Computed values

## Mg5Cd in P-62m
LAK results
remark: doubtful: it includes the strain energy of another functional's geometry
ΔH_mix from the P63/mmc end members Cd and Mg: -32.70 meV atom⁻¹